DFT results

Formula	Space group	Method	Result	observed
aluminum tungsten oxide Al2WO6	P-31m	r²SCAN	vibrational entropy (50 K) 2.7 J/(mol K); vibrational entropy (100 K) 15.3 J/(mol K); vibrational entropy (200 K) 61.2 J/(mol K); vibrational entropy (298 K) 112.5 J/(mol K); vibrational entropy (600 K) 237.6 J/(mol K); vibrational entropy (1000 K) 344.7 J/(mol K)	-
CrPSSe3	C2/m	r2SCAN+rVV10	isochoric heat capacity (50 K) 37.8 J/(mol K); isochoric heat capacity (100 K) 79.8 J/(mol K); isochoric heat capacity (200 K) 119.4 J/(mol K); isochoric heat capacity (298 K) 133.8 J/(mol K); isochoric heat capacity (600 K) 145.2 J/(mol K); isochoric heat capacity (1000 K) 148.2 J/(mol K)	-
ordered CdSiAs0.5P1.5	C2	r²SCAN	vibrational entropy (50 K) 14.0 J/(mol K); vibrational entropy (100 K) 37.6 J/(mol K); vibrational entropy (200 K) 79.6 J/(mol K); vibrational entropy (298 K) 112.0 J/(mol K); vibrational entropy (600 K) 176.4 J/(mol K); vibrational entropy (1000 K) 226.4 J/(mol K)	-
PtNi intermetallic	R-3m	PBEsol+DMFT	electronic heat capacity coefficient γ 24.10 mJ/(mol K²)	Pt0.5Ni0.5 (alloy, disordered fcc, Fm-3m): Sommerfeld coefficient 12.81 mJ/(mol K²) (polycrystal, disordered, low-temperature specific heat)
Al4GeS7	Pmn21	r²SCAN	isochoric heat capacity (50 K) 68 J/(mol K); isochoric heat capacity (100 K) 136 J/(mol K); isochoric heat capacity (200 K) 218 J/(mol K); isochoric heat capacity (298 K) 254 J/(mol K); isochoric heat capacity (600 K) 287 J/(mol K); isochoric heat capacity (1000 K) 295 J/(mol K)	-
calcium zinc silicide Ca3Zn2Si2	C2/m	r²SCAN	energy above hull 71 meV/atom; cohesive energy 3.08 eV/atom; states at Fermi level 0.41 per eV per atom; unenhanced Sommerfeld coefficient 6.72 mJ/(mol K²); density 3.19 g/cm³	-
Ag2BiGeS4	Pmn21	r2SCAN+rVV10	energy above hull 119 meV/atom; cohesive energy 3.36 eV/atom; states at Fermi level 0.17 per eV per atom; unenhanced Sommerfeld coefficient 3.12 mJ/(mol K²); density 5.60 g/cm³; formation energy with spin-orbit coupling -0.206 eV/atom	-
Sc2MgTiB4N2	R-3m	a learned potential, harmonic, at constant volume, without any electrons' part, on a structure that the potential relaxed and DFT didn't	harmonic heat capacity at 298 K by a learned potential 164 J/(mol K)	-
barium rhodium gallium phosphide BaRh2GaP	I4mm	r²SCAN	energy above hull 0.0 meV/atom; cohesive energy 4.81 eV/atom; states at Fermi level 0.21 per eV per atom; unenhanced Sommerfeld coefficient 2.55 mJ/(mol K²); density 7.11 g/cm³	-
TiCu2Zn intermetallic	P4/mmm	r²SCAN	energy above hull 75 meV/atom; cohesive energy 3.60 eV/atom; states at Fermi level 0.54 per eV per atom; unenhanced Sommerfeld coefficient 5.04 mJ/(mol K²); density 7.47 g/cm³	-
RuSn2	I4/mcm	PBEsol+DMFT	electronic heat capacity coefficient γ 4.857 mJ/(mol K²)	-
Cu3Ag intermetallic	Imma	r²SCAN	energy above hull 87 meV/atom; cohesive energy 3.55 eV/atom; states at Fermi level 0.28 per eV per atom; unenhanced Sommerfeld coefficient 2.60 mJ/(mol K²); density 9.58 g/cm³	-
thallium nickel technetium oxide TlNiTc2O8	C2/m	r2SCAN+U	energy above hull 57 meV/atom; states at Fermi level 0.33 per eV per atom; unenhanced Sommerfeld coefficient 9.2 mJ/(mol K²); density 4.91 g/cm³; formation energy with spin-orbit coupling -1.468 eV/atom	-
hafnium iron phosphide HfFeP	P-62m	r²SCAN	energy above hull 0.0 meV/atom; cohesive energy 5.78 eV/atom; states at Fermi level 0.28 per eV per atom; unenhanced Sommerfeld coefficient 1.98 mJ/(mol K²); density 10.49 g/cm³; formation energy with spin-orbit coupling -0.976 eV/atom	-
Cu2SeSnTe3Zn	Cm	r2SCAN+rVV10	isochoric heat capacity (50 K) 84.0 J/(mol K); isochoric heat capacity (100 K) 148.0 J/(mol K); isochoric heat capacity (200 K) 184.0 J/(mol K); isochoric heat capacity (298 K) 192.0 J/(mol K); isochoric heat capacity (600 K) 197.6 J/(mol K); isochoric heat capacity (1000 K) 199.2 J/(mol K)	-
δ1-molybdenum mononitride (MoN)	-	PBEsol	lowest optical phonon at the zone centre (negative if imaginary) 506.4 cm⁻¹; mean linear thermal expansion coefficient at 300 K 6.758 10⁻⁶/K; thermal expansion coefficient across the c axis at 300 K 5.736 10⁻⁶/K; thermal expansion coefficient along the c axis at 300 K 8.802 10⁻⁶/K; mean Grüneisen parameter at 300 K 2.248; heat capacity at constant pressure at 300 K 41.08 J/(mol K)	-
YPd8 intermetallic	I4/mmm	r²SCAN	energy above hull 3 meV/atom; cohesive energy 4.50 eV/atom; states at Fermi level 1.05 per eV per atom; unenhanced Sommerfeld coefficient 22.23 mJ/(mol K²); density 10.89 g/cm³	-
W3Ni2Al3 intermetallic	P-62m	PBEsol+DMFT	electronic heat capacity coefficient γ 16.560 mJ/(mol K²)	-
D022 vanadium trialuminide (VAl3)	-	PBEsol+DMFT	electronic heat capacity coefficient γ 3.008 mJ/(mol K²)	-
VW5Mo2 intermetallic	I4/mmm	r²SCAN	energy above hull 11 meV/atom; cohesive energy 7.02 eV/atom; states at Fermi level 0.43 per eV per atom; unenhanced Sommerfeld coefficient 8.08 mJ/(mol K²); density 15.58 g/cm³; formation energy with spin-orbit coupling -0.042 eV/atom	-
L21 HfNi2Sn	-	PBEsol+DMFT	electronic heat capacity coefficient γ 5.032 mJ/(mol K²)	Sommerfeld coefficient 6.36 mJ/(mol K²) (Heusler)
La6P2Sb3Te	C2/m	r2SCAN+rVV10	energy above hull 34 meV/atom; cohesive energy 5.29 eV/atom; states at Fermi level 0.22 per eV per atom; unenhanced Sommerfeld coefficient 6.4 mJ/(mol K²); density 5.99 g/cm³; formation energy with spin-orbit coupling -1.678 eV/atom	-
magnesium gallium arsenide Mg2GaAs	Cm	r²SCAN	energy above hull 89 meV/atom; cohesive energy 2.75 eV/atom; states at Fermi level 0.10 per eV per atom; unenhanced Sommerfeld coefficient 0.92 mJ/(mol K²); density 3.70 g/cm³	-
strontium triarsenide (SrAs3)	C2/m	r2SCAN+rVV10	energy above hull 0.0 meV/atom; cohesive energy 3.53 eV/atom; states at Fermi level 0.06 per eV per atom; unenhanced Sommerfeld coefficient 0.56 mJ/(mol K²); density 5.19 g/cm³	-